DFT results

DFT-r2SCAN gives Ba(ClO4)2·3H2O (P6_3/m) an energy separation ΔE to the next valence band of 0.00 eV.
DFT-r2SCAN predicts that Au2S (Cmcm) has an energy separation ΔE to the next valence band of 0.69 eV.